Within PBEsol, rhombohedral mercury gallium tin oxide (HgGaSn2O6) (R3) (+3% biaxial strain in the (0001) plane) is found to have a computed band gap of 0.00 eV.
hexagonal U2ThSe3S3 (P-62m) was studied in r2SCAN, where its density equals 8.44 g/cm³, its energy above competing phases equals 32 meV/atom and its cohesive energy equals 5.56 eV/atom.